DFT results

| Compound | Symmetry | Theory | Result |
|---|---|---|---|
| AlP | Ima2 | DFT (r2SCAN) | unit-cell volume 926.4 Å³; number of formula units Z 20 |
| V6Mo5Co | Immm | DFT (r2SCAN) | unit cell volume (Z = 2) 333.6 Å³ |
| Na2CoCrF7 | C2/m | PBE+U | unit-cell volume 581.2 Å³; number of formula units Z 4 |
| SrN6 | P2_1/m | DFT (r2SCAN) | unit cell volume (14 atoms) 199.9 Å³ |
| Cd2HgC3N6 | C2/m | DFT-PBEsol | conventional cell volume 321.3 Å³; number of atoms in the cell 24; volume per atom 13.39 Å³ |
| V8W | I4/mmm | r2SCAN+D3(BJ) | cell volume 239.3 Å³; number of atoms in the cell 18; volume per atom 13.30 Å³ |
| Al6N2P3As | P3m1 | DFT (r2SCAN) | cell volume 206.0 Å³; number of formula units Z 1; volume per atom 17.17 Å³ |
| MgVO3 | Cmcm | DFT-PBEsol | cell volume (Z = 4) 277.1 Å³ |
| FeF3 | Immm | r2SCAN+U | volume of the unit cell (Z = 4) 269.6 Å³ |
| CsAgSe4 | P2_12_12_1 | DFT-PBEsol | cell volume V 707.2 Å³; number of atoms in the cell 24 |
| KTe | Pbam | DFT (r2SCAN) | conventional cell volume 288.6 Å³; number of atoms in the cell 8 |
| YMg3Al8 | P3m1 | DFT (r2SCAN) | unit-cell volume (12 atoms) 225.6 Å³; volume per atom 18.80 Å³ |
| Ga3Fe5N | I4mm | DFT-PBEsol | unit cell volume (Z = 2) 195.6 Å³ |
| Lu6TaO12 | R-3 | DFT-PBEsol | unit-cell volume (hexagonal axes, Z = 3) 721.4 Å³; volume per atom 12.66 Å³ |
| RuPd3Ir2Si3 | Imm2 | PET-OMat-S (machine-learned potential) | volume of the conventional unit cell (36 atoms) 516.8 Å³ |
| HAlTeO5 | C2/c | MACE-MPA-0 (machine-learned potential) | cell volume V 390.5 Å³; number of atoms in the cell 32 |
| Rb2CuCl6 | C2/c | DFT (r2SCAN) | unit cell volume 1154 Å³; number of atoms in the cell 36; volume per atom 32.06 Å³ |
| Mg2ScCu | I4/mmm | BLYP | volume of the conventional unit cell (16 atoms) 325.4 Å³; volume per atom 20.34 Å³ |
| Sc2RuCu | Fm-3m | DFT (r2SCAN) | unit cell volume 264.5 Å³; number of formula units Z 4 |
| Li2VNbO6 | R3 | PET-OMAD-S (machine-learned potential) | cell volume (hexagonal axes) 297.8 Å³; number of formula units Z 3 |
| ferroelectric LiNbO3 | R3c | MS2 | volume of the conventional unit cell (hexagonal axes) 315.2 Å³; number of atoms in the cell 30 |
| NiRe2O8 | P-3 | DFT-PBE | unit-cell volume 190.2 Å³; number of formula units Z 1 |
| Au4Sn | I4/m | PET-OMAD-S (machine-learned potential) | unit-cell volume 180.7 Å³; number of atoms in the cell 10; volume per atom 18.07 Å³ |
| ZrCdMg2 | P4/mmm | hybrid DFT (HSE06) | conventional cell volume 85.54 Å³; number of formula units Z 1; volume per atom 21.38 Å³ |